At the r²SCAN+SOC level, mobile holes (h⁺) in Ca2Ba2P2Se (I4/mmm) (remark: The undoped crystal's own electrons and holes change the coefficient by 10 μV/K or more up to 10¹⁸ per cm³ at 600 K and up to 10¹⁹ at 900 K, and the second set's often at heavier doping and lower temperature too. Those values, of which some even have their sign reversed, hang on the gap, and on giving electrons and holes the same relaxation time. r2SCAN usually makes a gap too narrow. HSE06 gives these bands a gap of 1.00 eV) shows a (S²σ/τ)_max at T = 300 K of 8.8 ×10¹⁰ W/(m K² s), a (S²σ/τ)_max at T = 600 K of 16 ×10¹⁰ W/(m K² s) and a (S²σ/τ)_max at T = 900 K of 23 ×10¹⁰ W/(m K² s).

At the HSE06+SOC level, conduction-band electrons in alpha-AlLiH4 (P2_1/c) shows a (S²σ/τ)_max at T = 300 K of 13 ×10¹⁰ W/(m K² s), a (S²σ/τ)_max at T = 600 K of 37 ×10¹⁰ W/(m K² s) and a (S²σ/τ)_max at T = 900 K of 62 ×10¹⁰ W/(m K² s).

According to HSE06+SOC, conduction-band electrons in SnAgLaTe3 (P2_1/m) has a (S²σ/τ)_max at T = 300 K of 9.2 ×10¹⁰ W/(m K² s), a (S²σ/τ)_max at T = 600 K of 21 ×10¹⁰ W/(m K² s) and a (S²σ/τ)_max at T = 900 K of 29 ×10¹⁰ W/(m K² s).

At the r²SCAN+SOC level, electrons in KAs4O6(N3) (P6/mmm) shows a (S²σ/τ)_max at T = 600 K of 12 ×10¹⁰ W/(m K² s) and a (S²σ/τ)_max at T = 900 K of 21 ×10¹⁰ W/(m K² s).

At the HSE06+SOC level, mobile holes (h⁺) in scheelite-type HfSiO4 shows a (S²σ/τ)_max at T = 300 K of 22 ×10¹⁰ W/(m K² s), a (S²σ/τ)_max at T = 600 K of 44 ×10¹⁰ W/(m K² s) and a (S²σ/τ)_max at T = 900 K of 52 ×10¹⁰ W/(m K² s).

At the r²SCAN+SOC level, conduction-band electrons in double perovskite TaScCa2O6 shows a largest ratio of power factor to scattering time at 300 K with a thermopower of at least 100 μV/K in magnitude of 14 ×10¹⁰ W/(m K² s).

According to r²SCAN+SOC, mobile holes (h⁺) in TiZr2Pb3O9 (Cm) has a (S²σ/τ)_max at T = 300 K of 7.7 ×10¹⁰ W/(m K² s), a (S²σ/τ)_max at T = 600 K of 21 ×10¹⁰ W/(m K² s) and a (S²σ/τ)_max at T = 900 K of 39 ×10¹⁰ W/(m K² s).

According to r²SCAN+SOC, mobile holes (h⁺) in SnSrSiO5 (C2/c) has a (S²σ/τ)_max at T = 300 K of 14 ×10¹⁰ W/(m K² s), a (S²σ/τ)_max at T = 600 K of 22 ×10¹⁰ W/(m K² s) and a (S²σ/τ)_max at T = 900 K of 24 ×10¹⁰ W/(m K² s).

According to HSE06+SOC, mobile holes (h⁺) in MoYN3 (Ama2) has a (S²σ/τ)_max at T = 300 K of 31 ×10¹⁰ W/(m K² s), a (S²σ/τ)_max at T = 600 K of 50 ×10¹⁰ W/(m K² s) and a (S²σ/τ)_max at T = 900 K of 56 ×10¹⁰ W/(m K² s).

At the HSE06+SOC level, electrons in Sr3Sc4O9 (R3) shows a (S²σ/τ)_max at T = 300 K of 8.0 ×10¹⁰ W/(m K² s), a (S²σ/τ)_max at T = 600 K of 12 ×10¹⁰ W/(m K² s) and a (S²σ/τ)_max at T = 900 K of 12 ×10¹⁰ W/(m K² s).

At the HSE06+SOC level, electrons in tetragonal SrTiO3 (I4/mcm) shows a (S²σ/τ)_max at T = 300 K of 24 ×10¹⁰ W/(m K² s), a (S²σ/τ)_max at T = 600 K of 67 ×10¹⁰ W/(m K² s) and a (S²σ/τ)_max at T = 900 K of 110 ×10¹⁰ W/(m K² s).

According to HSE06+SOC, conduction-band electrons in InAgP2Se6 (P-31c) has a largest ratio of power factor to scattering time at 600 K with a thermopower of at least 100 μV/K in magnitude of 5.1 ×10¹⁰ W/(m K² s) and a largest ratio of power factor to scattering time at 900 K with a thermopower of at least 100 μV/K in magnitude of 10 ×10¹⁰ W/(m K² s).

At the HSE06+SOC level, mobile holes (h⁺) in PbTiP2O8 (C2/c) shows a (S²σ/τ)_max at T = 300 K of 13 ×10¹⁰ W/(m K² s), a (S²σ/τ)_max at T = 600 K of 17 ×10¹⁰ W/(m K² s) and a (S²σ/τ)_max at T = 900 K of 18 ×10¹⁰ W/(m K² s).

According to HSE06+SOC, electrons in PbSeO3 (P21/m) has a (S²σ/τ)_max at T = 300 K of 3.8 ×10¹⁰ W/(m K² s), a (S²σ/τ)_max at T = 600 K of 9.6 ×10¹⁰ W/(m K² s) and a (S²σ/τ)_max at T = 900 K of 19 ×10¹⁰ W/(m K² s).

At the HSE06+SOC level, mobile holes (h⁺) in NbBr4 (C2/m) (remark: The holes are so heavy that they may hop rather than move in bands, which the calculation assumes) shows a (S²σ/τ)_max at T = 300 K of 6.2 ×10¹⁰ W/(m K² s), a (S²σ/τ)_max at T = 600 K of 4.6 ×10¹⁰ W/(m K² s) and a (S²σ/τ)_max at T = 900 K of 6.5 ×10¹⁰ W/(m K² s).

At the r²SCAN+SOC level, conduction-band electrons in Ga2Ca3O6 (I4/mmm) shows a (S²σ/τ)_max at T = 300 K of 3.2 ×10¹⁰ W/(m K² s), a (S²σ/τ)_max at T = 600 K of 9.1 ×10¹⁰ W/(m K² s) and a (S²σ/τ)_max at T = 900 K of 15 ×10¹⁰ W/(m K² s).

According to r²SCAN+SOC, conduction-band electrons in InAuTe2 (I-42m) has a largest ratio of power factor to scattering time at 300 K with a thermopower of at least 100 μV/K in magnitude of 2.3 ×10¹⁰ W/(m K² s) and a largest ratio of power factor to scattering time at 600 K with a thermopower of at least 100 μV/K in magnitude of 18 ×10¹⁰ W/(m K² s).

According to r²SCAN+SOC, holes in La2GeI2 (P-3m1) (remark: The undoped crystal's own electrons and holes change the coefficient by 10 μV/K or more up to 10¹⁹ per cm³ at 600 K and up to 10²⁰ at 900 K, and the second set's often at heavier doping and lower temperature too. Those values, of which some even have their sign reversed, hang on the gap, and on giving electrons and holes the same relaxation time. r2SCAN usually makes a gap too narrow. HSE06 gives these bands a gap of 0.55 eV) has a (S²σ/τ)_max at T = 300 K of 35 ×10¹⁰ W/(m K² s), a (S²σ/τ)_max at T = 600 K of 48 ×10¹⁰ W/(m K² s) and a (S²σ/τ)_max at T = 900 K of 49 ×10¹⁰ W/(m K² s).

According to HSE06+SOC, conduction-band electrons in AuSiP (R3m) has a (S²σ/τ)_max at T = 300 K of 9.6 ×10¹⁰ W/(m K² s), a (S²σ/τ)_max at T = 600 K of 30 ×10¹⁰ W/(m K² s) and a (S²σ/τ)_max at T = 900 K of 55 ×10¹⁰ W/(m K² s).

At the r²SCAN+SOC level, electrons in CaGa2O4 (Pna21) shows a (S²σ/τ)_max at T = 300 K of 2.5 ×10¹⁰ W/(m K² s), a (S²σ/τ)_max at T = 600 K of 7.0 ×10¹⁰ W/(m K² s) and a (S²σ/τ)_max at T = 900 K of 13 ×10¹⁰ W/(m K² s).

According to r²SCAN+SOC, conduction-band electrons in Ta2BaO6 (Pmma) has a (S²σ/τ)_max at T = 300 K of 11 ×10¹⁰ W/(m K² s), a (S²σ/τ)_max at T = 600 K of 23 ×10¹⁰ W/(m K² s) and a (S²σ/τ)_max at T = 900 K of 36 ×10¹⁰ W/(m K² s).

According to HSE06+SOC, electrons in Ca3GeO (Pnma) has a (S²σ/τ)_max at T = 600 K of 13 ×10¹⁰ W/(m K² s) and a (S²σ/τ)_max at T = 900 K of 22 ×10¹⁰ W/(m K² s).

According to HSE06+SOC, mobile holes (h⁺) in TaAgF6 (P-31c) (remark: The holes are so heavy that they may hop rather than move in bands, which the calculation assumes) has a (S²σ/τ)_max at T = 300 K of 8.2 ×10¹⁰ W/(m K² s).

According to r²SCAN+SOC, conduction-band electrons in Mg2Te3O8 (C2/c) has a (S²σ/τ)_max at T = 300 K of 14 ×10¹⁰ W/(m K² s), a (S²σ/τ)_max at T = 600 K of 24 ×10¹⁰ W/(m K² s) and a (S²σ/τ)_max at T = 900 K of 28 ×10¹⁰ W/(m K² s).

At the r²SCAN+SOC level, electrons in Ca2Bi (I4/mmm) (remark: The undoped crystal's own electrons and holes change the coefficient by 10 μV/K or more up to 10¹⁹ per cm³ at 300 K, up to 10²⁰ at 600 K and up to 10²⁰ at 900 K, and the second set's often at heavier doping and lower temperature too. Those values hang on the gap, and on giving electrons and holes the same relaxation time. r2SCAN usually makes a gap too narrow. HSE06 gives these bands a gap of 0.44 eV) shows a (S²σ/τ)_max at T = 300 K of 6.7 ×10¹⁰ W/(m K² s), a (S²σ/τ)_max at T = 600 K of 12 ×10¹⁰ W/(m K² s) and a (S²σ/τ)_max at T = 900 K of 18 ×10¹⁰ W/(m K² s).

At the HSE06+SOC level, mobile holes (h⁺) in AlZnAsSe (R3m) shows a (S²σ/τ)_max at T = 300 K of 6.7 ×10¹⁰ W/(m K² s), a (S²σ/τ)_max at T = 600 K of 25 ×10¹⁰ W/(m K² s) and a (S²σ/τ)_max at T = 900 K of 51 ×10¹⁰ W/(m K² s).

At the HSE06+SOC level, mobile holes (h⁺) in Cd2SO6H2 (C2/c) shows a (S²σ/τ)_max at T = 300 K of 10 ×10¹⁰ W/(m K² s), a (S²σ/τ)_max at T = 600 K of 21 ×10¹⁰ W/(m K² s) and a (S²σ/τ)_max at T = 900 K of 25 ×10¹⁰ W/(m K² s).

According to HSE06+SOC, mobile holes (h⁺) in SnMgBi2O6 (R3) has a (S²σ/τ)_max at T = 300 K of 17 ×10¹⁰ W/(m K² s), a (S²σ/τ)_max at T = 600 K of 33 ×10¹⁰ W/(m K² s) and a (S²σ/τ)_max at T = 900 K of 36 ×10¹⁰ W/(m K² s).

At the HSE06+SOC level, mobile holes (h⁺) in wurtzite CdSe (P6_3mc) shows a largest ratio of power factor to scattering time at 600 K with a thermopower of at least 100 μV/K in magnitude of 16 ×10¹⁰ W/(m K² s).

According to HSE06+SOC, conduction-band electrons in Rh2NbYSb2 (Pmn2_1) has a largest ratio of power factor to scattering time at 300 K with a thermopower of at least 100 μV/K in magnitude of 6.4 ×10¹⁰ W/(m K² s).

According to r²SCAN+SOC, mobile holes (h⁺) in CdBiO2Cl (P2_1/m) has a (S²σ/τ)_max at T = 300 K of 10 ×10¹⁰ W/(m K² s), a (S²σ/τ)_max at T = 600 K of 25 ×10¹⁰ W/(m K² s) and a (S²σ/τ)_max at T = 900 K of 32 ×10¹⁰ W/(m K² s).

According to HSE06+SOC, mobile holes (h⁺) in Mo2CuBiO8 (P1) has a (S²σ/τ)_max at T = 300 K of 9.8 ×10¹⁰ W/(m K² s), a (S²σ/τ)_max at T = 600 K of 13 ×10¹⁰ W/(m K² s) and a (S²σ/τ)_max at T = 900 K of 12 ×10¹⁰ W/(m K² s).